crystal	functional	remark	calculated electronic band gap of the insulating layer [eV]
amorphous Sr₀.₆Si₀.₄O₁.₄ in contact with 4H-SiC	dielectric-dependent PBE0	a learned potential made the glass	6.364
amorphous Nb₀.₈Zr₀.₂O₂.₄ in contact with monolayer WSe₂	dielectric-dependent PBE0	a learned potential made the glass; this method failed its lab check	5.119
amorphous Hf₀.₅Sn₀.₅O₁.₂₂N₀.₅₂ in contact with GaN	dielectric-dependent PBE0	a learned potential made the glass	3.19
amorphous MgSiO₃ in contact with GaN	dielectric-dependent PBE0	a learned potential made the glass	7.860
amorphous Pr₀.₆Ge₀.₄O₁.₇ in contact with GaN	dielectric-dependent PBE0	a learned potential made the glass; 4f levels left out	5.499
amorphous Tb₀.₈Mg₀.₂O₁.₄ in contact with GaN	dielectric-dependent PBE0	a learned potential made the glass; 4f levels left out	5.451
amorphous Dy₀.₇Ge₀.₃O₁.₆₅ in contact with 4H-SiC	dielectric-dependent PBE0	a learned potential made the glass; 4f levels left out	5.719
amorphous InLuO3 on GaN	dielectric-dependent PBE0	a learned potential made the glass	3.678
amorphous Hf₀.₅Mg₀.₅O₀.₉₁N₀.₃₉ in contact with InGaAs₂	dielectric-dependent PBE0	a learned potential made the glass; this method failed its lab check	4.358